We ran r2SCAN with HSE06 band edges on Cd3Pd on amorphous ZrO2 (remark: a learned potential made the glass; doubtful) and found that its hole barrier is 3.935 eV.
We ran r2SCAN with HSE06 band edges on a-Al2O3 with a crystalline W3Mo metal gate (remark: a learned potential made the glass; doubtful) and found that its hole barrier is 3.93 eV.
We ran r2SCAN with HSE06 band edges on a-ZrO2 with an Y3Tl metal gate (remark: a learned potential made the glass; doubtful) and found that its hole barrier is 4.325 eV.
We ran r2SCAN with HSE06 band edges on a-ZrO2 with a PtY metal gate (remark: a learned potential made the glass; doubtful) and found that its hole barrier is 4.234 eV.
We ran r2SCAN with HSE06 band edges on a-Al2O3 with a Sr3Nb metal gate (remark: a learned potential made the glass; doubtful) and found that its hole barrier is 5.077 eV.
We ran r2SCAN with HSE06 band edges on a-HfO2 with a crystalline Ti3MoN4 metal gate, with 7 O/nm² at the interface (remark: a learned potential made the glass; doubtful) and found that its hole barrier is 2.459 eV.
When a-HfO2 with a crystalline TiWN2 metal gate is calculated with r2SCAN with HSE06 band edges (remark: a learned potential made the glass; doubtful), the hole barrier is 4.351 eV.
We ran r2SCAN with HSE06 band edges on a-HfO2 with a Co3Lu metal gate (remark: a learned potential made the glass; doubtful) and found that its hole barrier is 4.262 eV.
We ran r2SCAN with HSE06 band edges on a-HfO2 with a Bi3Co metal gate (remark: a learned potential made the glass; doubtful) and found that its hole barrier is 3.485 eV.
When the TaSe3(10-1)/Ge4As2Te7(0001) interface is calculated with r2SCAN+rVV10 with HSE06 band edges (remark: this method failed a lab check: a barrier's change between two metals on one substrate), the hole barrier is -0.192 eV.
We ran r2SCAN+rVV10 with HSE06 band edges on ML BiOI contacted by Fe(110) (remark: this method failed a lab check: a barrier's change between two contacts, against spectra) and found that its hole barrier is 2.643 eV.
When a-ZrO2 with a crystalline W3VC4 metal gate, with 2 O/nm² at the interface is calculated with r2SCAN with HSE06 band edges (remark: a learned potential made the glass; doubtful), the hole barrier is 3.283 eV.